Simulation summary

1. Ni3Ga in Fm-3m: r²SCAN conventional cell volume 177.4 Å³, number of atoms in the cell 16
2. cubic AlGa3P4 in P-43m, no. 215: r²SCAN volume of the unit cell 162.8 Å³, number of formula units Z 1
3. scheelite CeNbO4: PBEsol unit cell volume (24 atoms) 316.1 Å³
4. monoclinic C2H6N4Se2 in P2_1/c, no. 14: r²SCAN+D3(BJ) volume of the unit cell (28 atoms) 315.9 Å³
5. Er in P63/mmc: r²SCANh unit cell volume 62.94 Å³, number of atoms in the cell 2
6. Hf3Rh2Bi2 in I4/mmm: r²SCAN conventional cell volume 315.8 Å³, number of formula units Z 2
7. rhombohedral S6Se2Sn3Zr in R-3m, no. 166: r²SCAN cell volume V (hexagonal axes, 36 atoms) 890.6 Å³
8. tetragonal AlAsO4 in I-4, no. 82: r²SCAN0 volume of the unit cell 196.7 Å³, number of formula units Z 2
9. Mg2Si in Fm-3m: PET-OMAD-S (machine-learned potential) unit cell volume 252.7 Å³, number of atoms in the cell 12
10. tetragonal O6PbSnSrZr in P4/mmm, no. 123: PBE conventional cell volume (Z = 2) 290.4 Å³
11. 2H delafossite AlCuO2: PBEsol unit-cell volume 79.41 Å³, number of formula units Z 2
12. rhombohedral AcBi16Gd15O48 in R3, no. 146: r²SCAN unit-cell volume (hexagonal axes, Z = 3) 3840 Å³
13. MgSe2 in R-3m: LDA unit-cell volume (hexagonal axes) 219.4 Å³, number of formula units Z 3, volume per atom 24.38 Å³
14. orthorhombic EuN4Ta2 in Cmcm, no. 63: r²SCAN cell volume (28 atoms) 339.4 Å³, volume per atom 12.12 Å³
15. monoclinic Cd2Sn2Sr in P2_1/m, no. 11: PET-OMat-S (machine-learned potential) volume of the unit cell (10 atoms) 291.9 Å³
16. cubic PbPtSr in P2_13, no. 198: PBEsol conventional cell volume 352.1 Å³, number of formula units Z 4, volume per atom 29.34 Å³